## MgSn3As2Br2 [P-3m1]
r2SCAN+rVV10 results
volume of the unit cell (Z = 10): 2086 Å³

## Cu2ZnZrSe4 [I-42m]
AM05 results
unit cell volume (Z = 2): 360.8 Å³
volume per atom: 22.55 Å³